Calculations on B2 Mg1 O4 (Pbcn, No. 60) with DFT (r2SCAN) yield a square root of the per-axis mean-square displacement (MSD) of Mg at 0 K of 0.057 Å, a square root of the per-axis mean-square displacement (MSD) of B at 0 K of 0.054 Å and a square root of the per-axis mean-square displacement (MSD) of O at 0 K of 0.058 Å.
Calculations on Na2AlUS5 (Cmc21) with DFT (r2SCAN) yield an Al 3p orbital occupancy per atom of 1.6, a U 6d orbital occupancy per atom of 2.6, a U 5f orbital occupancy per atom of 2.8, a DOS-weighted average of E − E_VBM over occupied U 5f states of -1.04 eV, a S 3p orbital occupancy per atom of 4.6 and a DOS-weighted average of E − E_VBM over occupied S 3p states of -2.05 eV.
With DFT (r2SCAN), we obtain for the Mo-Rh-Cu compound Mo2Rh9Cu (P4/mmm, No. 123) a volume-normalized absorption cross section of a small nanosphere in water (400–700 nm) of 6.2 μm²/μm³ and a volume-normalized absorption cross section of a small nanosphere in water (700–1350 nm) of 1.9 μm²/μm³.
Calculations on As1 Pr1 Te1 (Pnma, No. 62) with r2SCAN+rVV10 shifted to the HSE06 gap yield a real part of the refractive index for E ∥ a at 589 nm of 4.34, an index of refraction for b-polarized light (589 nm) of 4.62 and a n_c(589 nm) of 3.69.
Calculations on Cu8As (I4/mmm) with DFT (r2SCAN) yield an elastic shear modulus of 45 GPa and a Young's modulus (Y) of 124 GPa.
With r2SCAN+rVV10 with HSE06 band edges, we obtain for a cubic AlAs (110)/monoclinic Ta2O5 (100) junction a valence band offset E_v(AlAs) − E_v(Ta2O5) of 3.48 eV and a conduction band offset E_c(AlAs) − E_c(Ta2O5) of 0.77 eV.
Calculations on O6 Ru1 Sb1 Sn1 (P42nm, No. 102) (at 300 kelvin) with DFT (r2SCAN) yield a κ_ph ∥ a of 29 W/(m K), a lattice thermal conductivity κ_l in the b direction of 29 W/(m K) and a phonon thermal conductivity parallel to c of 38 W/(m K).
Calculations on the Mg-Al compound Mg2Al (Cmcm, No. 63) with DFT (r2SCAN) yield a volume-normalized absorption cross section of a small nanosphere in water (400–700 nm) of 4.9 μm²/μm³ and a volume-normalized absorption cross section of a small nanosphere in water (700–1350 nm) of 1.3 μm²/μm³.
With DFT (r2SCAN), we obtain for the Tc-Pt-Ga-Sn compound TcPt8Ga7Sn8 (F-43m, No. 216) (spin-unpolarized) a calculated density of 10.80 g/cm^3, a cohesion energy of 4.53 eV per atom and a D(E_F) of 0.315 per eV per atom.
With DFT (r2SCAN), we obtain for the neutral point defect V_Ta in magnesium iron tantalum oxide (Mg2FeTaO6) (R3, No. 146) (supercell of 40 atoms) (remark: not the ground state) a mean outward NN displacement Δr around the defect of 0.236 Å and a maximum host-atom displacement Δr_max of 0.328 Å.
With DFT (r2SCAN), we obtain for NiPt2Cu (R-3m) a ħω_p (intraband, unscreened) of 7.07 eV, a lowest of the three principal unscreened plasma energies of 5.21 eV, a Q_LSP (−ε′/ε″) at 633 nm of 0.66, a solar absorptance α_s (opaque) of 27 %, a fraction of daylight transmitted by a 10-nm-thick film of 22 % and a spectral extent of optical hyperbolicity of 0.00 eV.
With DFT (PBEsol), we obtain for Br2 Cl1 Tl3 (P-3m1, No. 164) a calculated energy gap of 1.89 eV.
With GAM, we obtain for the La-Ir-Au compound LaIrAu (P-6m2, No. 187) (remark: doubtful: it relaxed to a cell whose proportions differ from the given one's by over 8%) a cell volume per atom of 24.1 Å³ per atom.
Calculations on As4 Hf1 Ni2 Pd2 Ti1 Zr1 (Pm, No. 6) with DFT (r2SCAN) yield a mean atoms-in-molecules (AIM) charge on Hf of 1.76 e, a mean atoms-in-molecules (AIM) charge on Zr of 1.64 e, a mean atoms-in-molecules (AIM) charge on Ti of 1.43 e, a mean atoms-in-molecules (AIM) charge on Ni of -0.21 e, a mean atoms-in-molecules (AIM) charge on Pd of -0.50 e and a mean atoms-in-molecules (AIM) charge on As of -0.86 e.
Calculations on Al2 Br2 I6 Mn1 (C2/m, No. 12) with r2SCAN+U+rVV10 yield a T_N of 2.8 K, a T_ord (mean field) of 3.9 K, a paramagnetic Curie temperature θ_p of -3.9 K, a magnon energy bandwidth of 0.40 meV, a largest spin-wave velocity of 0.33 km s⁻¹ and a minimum spin-wave velocity of 0.23 km s⁻¹.
Calculations on Si50H50 glass (at.%, ρ = 1.932 g/cm³) with r2SCAN+rVV10 (remark: a learned potential made the glass) yield a Young's modulus (Y) of 60.492 GPa, a CN_avg of 3.989, an avg. bond length of 2.318 Å, a formation energy of 0.180 eV per atom and a P of 4.828 GPa.
With DFT (r2SCAN), we obtain for the Ca-Ir-Al compound Ca2Ir7Al12 (P-6, No. 174) an ε′(633 nm) of -0.33 and an imaginary dielectric function ε_2(633 nm) of 15.
Calculations on Tl2PaSbO6 (Fm-3m) with r2SCAN shifted to the HSE06 gap yield a direct absorption edge (α = 10 μm⁻¹) of 3.70 eV, an α at 589 nm (direct transitions only) of 0.00 per μm and an ideal solar cell efficiency for a 0.5 μm thick absorber with direct absorption only of 1.9 %.
With r2SCAN + SOC, we obtain for lead cadmium zinc oxide (PbCdZnO4) (Imma, No. 74) a valence-band spin-splitting energy of 0.00 meV, a k-linear spin-splitting coefficient of the valence band of 0.00 eV Å, a spin splitting Δ_CB of 0.00 meV and a linear spin-splitting coefficient of the conduction band of 0.00 eV Å.
With DFT (r2SCAN), we obtain for As1 Ca1 P1 Sr1 Zn1 (Cmc21, No. 36) a refractive index for light polarized along the a axis of 2.994, a n_b of 2.917 and a n (E ∥ c) of 2.931.
With r2SCAN+U, we obtain for magnesium nickel oxide (MgNi2O4) (C2/m, No. 12) an elastic shear modulus of 66.4 GPa, a Young's modulus (Y) of 177 GPa, a lateral contraction ratio ν of 0.34, a calculated density of 4.91 g/cm^3, a bulk modulus B of 181 GPa and a universal elastic anisotropy (A_U) of 1.3.
With DFT (LDA), we obtain for MgZnPb2As4 (I-4) a cell volume per atom of 27.4 Å³ per atom.
With r2SCAN+U+rVV10, we obtain for TlNiCrCl6 (P312) an electron band mass of 11.00 m_0.
Calculations on thallium barium indium iodide (TlBa2InI6) (R3, No. 146) with r2SCAN+rVV10 yield a calculated smallest direct gap of 3.37 eV and a calculated band gap in the presence of spin-orbit coupling of 2.84 eV.